formula	symmetry	theory	result
FeAl2B6	No. 12	MACE-MPA-0 (machine-learned potential)	volume of the conventional unit cell (Z = 2) 146.1 Å³
HfSiGe	No. 22	PBEsol	volume of the unit cell (Z = 8) 394.9 Å³
Tm2CdS4	Fd-3m	r2SCAN0	conventional cell volume (Z = 8) 1365 Å³
PtAu2Cu4	No. 139	vdW-DF-cx	conventional cell volume (14 atoms) 212.2 Å³
PtNi5	P2/m	PBE	conventional cell volume (Z = 1) 71.07 Å³
Fe2Ni3Pd3	No. 47	r2SCAN	cell volume V 101.5 Å³; number of atoms in the cell 8
Fe7Co2Be3	Immm	r2SCAN	conventional cell volume (24 atoms) 254.4 Å³; volume per atom 10.60 Å³
Mg2Zn2S3Te	No. 160	MACE-MPA-0+D3(BJ) (machine-learned potential)	volume of the unit cell (hexagonal axes, 24 atoms) 553.8 Å³
TiMoN2	No. 164	r2SCAN+rVV10	unit cell volume 39.12 Å³; number of atoms in the cell 4; volume per atom 9.780 Å³
Sr2Al2O5	No. 71	r2SCAN	volume of the unit cell (18 atoms) 357.4 Å³
ZrTi3O8	No. 8	rigid-ion Morse (force field)	unit cell volume 292.7 Å³; number of atoms in the cell 24; volume per atom 12.20 Å³
Ag2Al	No. 10	PBEsol	conventional cell volume (Z = 2) 96.57 Å³